TlYI4 [P-1] by PET-MAD, harmonic, on a structure that the potential relaxed and DFT didn't => ratio of the lowest phonon gap's upper edge to its lower (1 if there is no gap) by a learned potential 1.12, zero-point energy by a learned potential 13.3 meV per atom, vibrational entropy at 298 K by a learned potential 346.8 J/(mol K)
orthorhombic CrKPO4 [#31] by a learned potential, harmonic, on a structure that the potential relaxed and DFT didn't => ratio of the lowest phonon gap's upper edge to its lower (1 if there is no gap) by a learned potential 1.03, zero-point energy by a learned potential 81.0 meV per atom, vibrational entropy at 298 K by a learned potential 136.5 J/(mol K)
monoclinic LaBa2I2Br5 [#11] by a learned potential, harmonic, on a structure that the potential relaxed and DFT didn't => ratio of the lowest phonon gap's upper edge to its lower (1 if there is no gap) by a learned potential 1, zero-point energy by a learned potential 17.2 meV per atom, vibrational entropy at 298 K by a learned potential 475 J/(mol K)
tetragonal Cd3Li2SiAs4 [#111] by PET-MAD, harmonic (on a structure that the potential relaxed and DFT didn't) => ratio of the lowest phonon gap's upper edge to its lower (1 if there is no gap) by a learned potential 1.06, zero-point energy by a learned potential 34.9 meV per atom, vibrational entropy at 298 K by a learned potential 335 J/(mol K), harmonic heat capacity at 298 K by a learned potential 229 J/(mol K)
tetragonal AcOI [#129] by PET-MAD, harmonic, on a structure that the potential relaxed and DFT didn't => ratio of the lowest phonon gap's upper edge to its lower (1 if there is no gap) by a learned potential 1.7, zero-point energy by a learned potential 31.3 meV per atom, vibrational entropy at 298 K by a learned potential 114.6 J/(mol K)
NbP5O15 [P1] by a learned potential, harmonic, on a structure that the potential relaxed and DFT didn't => ratio of the lowest phonon gap's upper edge to its lower (1 if there is no gap) by a learned potential 1.08, zero-point energy by a learned potential 102.8 meV per atom, vibrational entropy at 298 K by a learned potential 313 J/(mol K)
cubic Ir3Ta3Sb4 [#220], element: Sb by a learned potential, harmonic, on a structure that the potential relaxed and DFT didn't => ratio of the lowest phonon gap's upper edge to its lower (1 if there is no gap) by a learned potential 1, zero-point energy by a learned potential 25.0 meV per atom, vibrational entropy at 298 K by a learned potential 390 J/(mol K), mean frequency of Sb's vibrations by a learned potential 158 cm⁻¹, root-mean-square displacement of Sb along one axis at 298 K by a learned potential 0.076 Å
monoclinic WLiO4H [#14] by a learned potential, harmonic, on a structure that the potential relaxed and DFT didn't => ratio of the lowest phonon gap's upper edge to its lower (1 if there is no gap) by a learned potential 1.17, zero-point energy by a learned potential 108.8 meV per atom, vibrational entropy at 298 K by a learned potential 119.7 J/(mol K)
rock-salt AgBr [Fm-3m], element: Ag by a learned potential, harmonic, on a structure that the potential relaxed and DFT didn't => ratio of the lowest phonon gap's upper edge to its lower (1 if there is no gap) by a learned potential 1, zero-point energy by a learned potential 15.0 meV per atom, vibrational entropy at 298 K by a learned potential 102.6 J/(mol K), mean frequency of Ag's vibrations by a learned potential 67 cm⁻¹, root-mean-square displacement of Ag along one axis at 298 K by a learned potential 0.167 Å [measured: standard entropy = 107.1 J/(mol K) (298.15 K)]
orthorhombic CuLa2RbTeSe3 [#63], element: Cu by a learned potential, harmonic, on a structure that the potential relaxed and DFT didn't => ratio of the lowest phonon gap's upper edge to its lower (1 if there is no gap) by a learned potential 1, zero-point energy by a learned potential 20.7 meV per atom, vibrational entropy at 298 K by a learned potential 348.0 J/(mol K), mean frequency of Cu's vibrations by a learned potential 99 cm⁻¹, root-mean-square displacement of Cu along one axis at 298 K by a learned potential 0.137 Å
tetragonal MnB2O4 [#82] by PET-OMat, harmonic (on a structure that the potential relaxed and DFT didn't) => ratio of the lowest phonon gap's upper edge to its lower (1 if there is no gap) by a learned potential 1, zero-point energy by a learned potential 106.1 meV per atom, vibrational entropy at 298 K by a learned potential 83.3 J/(mol K), harmonic heat capacity at 298 K by a learned potential 99.4 J/(mol K)
orthorhombic Fe3MnB [#63] by a learned potential, harmonic, on a structure that the potential relaxed and DFT didn't => ratio of the lowest phonon gap's upper edge to its lower (1 if there is no gap) by a learned potential 1.26, zero-point energy by a learned potential 52.4 meV per atom, vibrational entropy at 298 K by a learned potential 110.0 J/(mol K)